- Cu2MgSiSe2Te2 [No. 5]: HSE06 unit cell volume 400.3 Å³, number of formula units Z 2
- HgPdAu6 [No. 139]: HSE06 unit cell volume (Z = 2) 280.9 Å³, volume per atom 17.56 Å³
- cubic Pb2ScTaO6 [Fm-3m]: r2SCAN unit cell volume (Z = 4) 540.5 Å³, volume per atom 13.51 Å³
- ZnAl2SnN4 [No. 82]: PET-MAD-S 1.6+D3(BJ) (machine-learned potential) unit cell volume (16 atoms) 187.4 Å³
- CsTl2SrCl5 [No. 71]: r2SCAN+rVV10 unit cell volume 639.0 Å³, number of formula units Z 2
- Ge3Hf3N8 [No. 174]: PBEsol unit cell volume (14 atoms) 203.0 Å³
- Cs3BS3 [No. 176]: MACE-MPA-0 (machine-learned potential) unit cell volume (14 atoms) 738.3 Å³
- Ga3AlSb4 [Pmm2]: PBEsol unit cell volume (8 atoms) 230.0 Å³, volume per atom 28.75 Å³